Simulation summary

When ordered AlAs0.4Sb0.6 (R-3m, No. 166) is calculated with PBEsol, the lowest optical phonon at the zone centre (negative if imaginary) is 48.11 cm⁻¹.
We ran HSE06 on BIn2NP2 (Cm, No. 8) (-2.25% uniaxial strain along [001], other dimensions held) and found that its lowest optical phonon at the zone centre (negative if imaginary) is 81.21 cm⁻¹.
When MnGaGe (P4/nmm) (-1.2% biaxial strain in the (100) plane) is calculated with PET-OMat-S (machine-learned potential), the lowest optical phonon at the zone centre (negative if imaginary) is 82.67 cm⁻¹.
When GaIr2Zn (Fm-3m, No. 225) is calculated with r²SCAN, the lowest optical phonon at the zone centre (negative if imaginary) is 142.5 cm⁻¹.